{"formula": "Ti3Cu4 on AlGaAs2(110)", "xc": "r2SCAN", "interface energy [J/m²]": 0.25}
{"formula": "AlGaAs₂(001) with an Y₅Ge₃ overlayer", "xc": "r2SCAN", "interface energy [J/m²]": -0.78}
{"formula": "3C-SiC(110) with a MoNi₃ overlayer", "xc": "r2SCAN", "interface energy [J/m²]": 1.93}
{"formula": "InAs(110) with a NbSi₂ overlayer", "xc": "r2SCAN", "interface energy [J/m²]": 1.56}
{"formula": "O-terminated diamond(110) with a ZrSi overlayer", "xc": "r2SCAN", "interface energy [J/m²]": -2.47}
{"formula": "CdS(0001) with a Eu overlayer", "xc": "r2SCAN", "interface energy [J/m²]": -5.85}
{"formula": "AlGaAs₂(001) with a Pt₂Si overlayer", "xc": "r2SCAN", "interface energy [J/m²]": 0.236}
{"formula": "InAlP₂(001) with an IrSi overlayer", "xc": "r2SCAN", "interface energy [J/m²]": 1.26}
{"formula": "GaAs(110) with a NiSi overlayer", "xc": "r2SCAN", "interface energy [J/m²]": 1.26}
{"formula": "GaAs(001) with a Rh₂P overlayer", "xc": "r2SCAN", "interface energy [J/m²]": 1.06}
{"formula": "Si(111) with a TiSi₂ overlayer, with Te segregation", "xc": "r2SCAN", "interface energy [J/m²]": 1.36}
{"formula": "In₂AsP(001) with a ZrGe₂ overlayer", "xc": "r2SCAN", "interface energy [J/m²]": -0.18}
{"formula": "Ge(110) with a NiSi₂ overlayer", "xc": "r2SCAN", "interface energy [J/m²]": 0.71}
{"formula": "Si(111) with a WSi₂ overlayer, with Sb segregation", "xc": "r2SCAN", "interface energy [J/m²]": 1.76}
{"formula": "AlGaN₂(0001) with a Hf₂Ga₃ overlayer", "xc": "r2SCAN", "interface energy [J/m²]": 0.56}
{"formula": "Ga₂AsP(001) with a NbZn₃ overlayer", "xc": "r2SCAN", "interface energy [J/m²]": 0.92}
{"formula": "diamond(111) with a ZrC overlayer", "xc": "r2SCAN", "interface energy [J/m²]": 3.36}
{"formula": "ErH2 on Cd2SeTe(001)", "xc": "r2SCAN", "interface energy [J/m²]": -0.75}
{"formula": "4H-SiC(0001̄) with a Zr₃In overlayer", "xc": "r2SCAN", "interface energy [J/m²]": 0.38}
{"formula": "4H-SiC(0001̄) with a Hf₅Sn₃ overlayer", "xc": "r2SCAN", "interface energy [J/m²]": 1.58}
{"formula": "Cd₂SeTe(001) with a Ru overlayer", "xc": "r2SCAN", "interface energy [J/m²]": 1.42}
{"formula": "Au/Mo interface", "xc": "r2SCAN", "interface energy [J/m²]": 0.828, "work of separation [J/m²]": 3.086}
{"formula": "Si(110) with a NiSi₂ overlayer, with Cl segregation", "xc": "r2SCAN", "interface energy [J/m²]": 0.80}
{"formula": "Si(110) with a Nb overlayer", "xc": "r2SCAN", "interface energy [J/m²]": -0.142}
{"formula": "AlSb(001) with an Au₃In overlayer", "xc": "r2SCAN", "interface energy [J/m²]": 0.24}
{"formula": "AlGaAs₂(110) with an ErSb overlayer", "xc": "r2SCAN", "interface energy [J/m²]": 0.67}
{"formula": "c-BN(110) with a Ti₂AlN overlayer", "xc": "r2SCAN", "interface energy [J/m²]": 0.84}
{"formula": "InGaP₂(110) with an Ir overlayer", "xc": "r2SCAN", "interface energy [J/m²]": 0.72}
{"formula": "Si(111) with a TiIr₃ overlayer", "xc": "r2SCAN", "interface energy [J/m²]": 0.14}
{"formula": "Rh on 6H-SiC(000-1)", "xc": "r2SCAN", "interface energy [J/m²]": -0.27}
{"formula": "AuPb3 on β-Ga2O3(100)", "xc": "r2SCAN", "interface energy [J/m²]": 1.04}
{"formula": "AlGaAs₂(110) with a CuGa₂ overlayer", "xc": "r2SCAN", "interface energy [J/m²]": 0.74}